DFT results

Zn$_9$Mo [P-3m1] by DFT-r2SCAN -> unit cell volume (Z = 2) 285.0 Å³, volume per atom 14.25 Å³
GaPSSe$_3$ [P1] by PET-OMat-S+D3(BJ) (machine-learned potential) -> unit cell volume (Z = 1) 145.5 Å³
SnIn$_2$O$_5$ [Cmcm] by DFT-HSE06 -> unit cell volume (Z = 4) 449.9 Å³
Zn$_4$CdO$_5$ [R3m] by DFT-PBEsol -> unit-cell volume (hexagonal axes) 378.8 Å³, number of formula units Z 3
GeSb$_8$Te [Cm] by r²SCAN+D4 -> cell volume V 604.6 Å³, number of formula units Z 2, volume per atom 30.23 Å³
Lu4NO3 [Pm-3m] by vdW-DF-C09 -> conventional cell volume 101.7 Å³, number of formula units Z 1
hcp Co [P63/mmc] by SevenNet-l3i5 (machine-learned potential) -> cell volume (2 atoms) 21.62 Å³
Al$_2$GaInO$_6$ [C2/c] by DFT-PBEsol -> unit cell volume 465.4 Å³, number of formula units Z 4, volume per atom 11.63 Å³